crystal, symmetry, system, functional, result, expt.
NaAgPbBr4, "Imma, #74", -, r2SCAN+rVV10, one-dimensional rms displacement of Na atoms at 298 K 0.212 angstrom; one-dimensional rms displacement of Ag atoms at 298 K 0.232 angstrom; one-dimensional rms displacement of Pb atoms at 298 K 0.202 angstrom; one-dimensional rms displacement of Br atoms at 298 K 0.201 angstrom, -
HfMn2Si2, I4/mmm, -, DFT (r2SCAN), "free-carrier plasma frequency 4.31 eV; v_F,rms 5.11 ×10⁵ m/s; resistivity–mean free path product (ρλ) 14.8 ×10⁻¹⁶ Ω m²; minimum plasma frequency 3.84 eV; largest principal plasma frequency 5.12 eV; resistivity scaling figure of merit ρλ for the best axis 11.9 ×10⁻¹⁶ Ω m²", -
Cs2Pt3S4, "Fmmm, #69", -, r2SCAN+rVV10, energy above the convex hull 0.0 meV atom⁻¹; cohesive energy 4.46 eV/atom; ρ 6.90 g cm⁻³; formation energy E_f calculated with spin–orbit coupling (SOC) -0.858 eV/atom, -
Lu2Fe2O3Se2, I4/mmm, on the lattice of Pr2Fe2O3Se2, hybrid DFT (HSE06), highest spin magnetic moment among all atomic sites 3.292 μ_B, -
Cs2In2Bi2O, "C2/m, #12", -, r2SCAN+rVV10, Bi 6s electron count per atom (filled states) 1.7; occupied Bi 6s band centre relative to the VBM -10.28 eV; Bi 6p electron count per atom (filled states) 3.7; occupied Bi 6p band centre relative to the VBM -1.57 eV; O 2p electron count per atom (filled states) 5.1; occupied O 2p band centre relative to the VBM -2.93 eV, -
2H-WS2, P63/mmc, -, rev-vdW-DF2, frequency of the lowest Γ-point optical mode (negative values denote imaginary frequencies) 20.49 cm-1, -
ZnBeTe2, "Pmn2_1, #31", -, r2SCAN+rVV10, nearest-neighbour bond length d(Be–Te) 2.44 angstrom; nearest-neighbour bond length d(Zn–Te) 2.61 angstrom, -
Cu3NbTe2S2, Cmm2, -, hybrid DFT (HSE06), theoretical band gap 1.70 eV, -
C22H28N2O2S2, "C2, #5", -, r2SCAN+rVV10, n-type DOS effective mass 6.5 m_e; effective density of states in the conduction band at 300 K 4.2e+20 cm⁻³; energy distance from the lowest conduction band to the next 0.53 eV; hole effective mass m_p* 7.4 m_e; m_h* (DOS) 6.8 m_e; effective valence band density of states (300 K) 4.5e+20 cm⁻³, -
TlLaGeSe4, "Pbca, #61", "substitutional N on the Se site (N_Se), 8c site (0.09, 0.66, 0.7), most favorable growth conditions for this defect", r2SCAN+rVV10 with HSE06 band edges, "formation energy (charge +1, Fermi level at VBM) 2.75 eV; formation energy (charge 0, Fermi level at VBM) 2.90 eV; formation energy (charge -1, Fermi level at VBM) 3.12 eV", -
ordered Ga0.25Al0.75N, "Amm2, #38", uniaxial strain ∥ [100]: +2%, DFT (r2SCAN), a-axis lattice constant 3.175 angstrom; b-axis lattice constant 6.243 angstrom; unit-cell parameter c 8.689 angstrom; ρ 3.985 g cm⁻³; mean NN distance 1.897 angstrom; shortest Ga nearest-neighbour distance 1.948 angstrom, -
CuAu-type CuInS2, -, "(110)-plane biaxial strain: +3%, cell clamped out of plane", DFT (PBEsol), theoretical band gap 0.00 eV, "unstrained CuInS2 (chalcopyrite, I-42d): band gap = 1.53 eV (300 K)"